Simulation summary

- (NH$_{4}$)$_{2}$NaFeF$_{6}$ (Fm$\bar{3}$m): r2SCAN+U highest pure quadrupole resonance frequency of hydrogen 0.169 MHz, fluorine electric field gradient (V$_{zz}$) 5.95 ×10²¹ V/m², asymmetry parameter of the electric field gradient at F 0.00